At the LDA level, CdZn3SeS3 in Amm2, #38 shows a conventional cell volume (16 atoms) of 327.3 Å³.
According to PBE, B2 LaHg has a conventional cell volume of 60.04 Å³, a number of formula units Z of 1 and a volume per atom of 30.02 Å³.
At the PBEsol level, scrutinyite-type SnO2 shows a conventional cell volume of 146.7 Å³ and a number of formula units Z of 4.
According to r2SCANh, BaHfSe3 in Pnma, #62 has a conventional cell volume (20 atoms) of 551.6 Å³ and a volume per atom of 27.58 Å³.